DFT results

Crystal	Space group	System	Theory	Result
CuHg2GaTe3S	Cm	+3.6% biaxial strain in the (001) plane	DFT-PBEsol	lowest optical phonon at the zone centre (negative if imaginary) 34.14 cm⁻¹
Al$_{6}$ZnCuLa$_{2}$	P4mm, No. 99	-	DFT-PBEsol	lowest optical phonon at the zone centre (negative if imaginary) 84.72 cm⁻¹; resistivity from phonons at 300 K (in the basal plane) 13.84 μΩ cm; resistivity from phonons at 300 K (along c) 36.24 μΩ cm; electron-phonon coupling constant λ 0.174; electrons' mean free path at 300 K 18.99 nm
B$_{2}$PAs	P$\bar{4}$m2, No. 115	+1.5% biaxial strain parallel to (100), zero out-of-plane strain	PET-OMat-S (machine-learned potential)	lowest optical phonon at the zone centre (negative if imaginary) 252.4 cm⁻¹
CdBeGe$_{2}$As$_{4}$	I$\bar{4}$, No. 82	-1% [001] uniaxial strain	DFT-PBEsol	lowest optical phonon at the zone centre (negative if imaginary) 62.86 cm⁻¹
MoV	Imma, No. 74	-	MACE-MPA-0 (machine-learned potential)	lowest optical phonon at the zone centre (negative if imaginary) 185.7 cm⁻¹
Mg$_{2}$CaP$_{2}$O$_{8}$	P$\bar{3}$, No. 147	-	PET-MAD-S 1.6 (machine-learned potential)	lowest optical phonon at the zone centre (negative if imaginary) 91.06 cm⁻¹; mean lattice thermal conductivity at 300 K 2.671 W/(m K); lattice thermal conductivity across the c axis at 300 K 2.849 W/(m K); lattice thermal conductivity along the c axis at 300 K 2.317 W/(m K); mean lattice thermal conductivity at 300 K with a single isotope of each element 2.679 W/(m K)
NiFe$_{2}$Hf$_{3}$	P4/mmm, No. 123	-	DFT-PBEsol	lowest optical phonon at the zone centre (negative if imaginary) 62.58 cm⁻¹
ZnCd$_{5}$S$_{5}$Se	P3m1, No. 156	-	DFT-PBEsol	lowest optical phonon at the zone centre (negative if imaginary) 25.67 cm⁻¹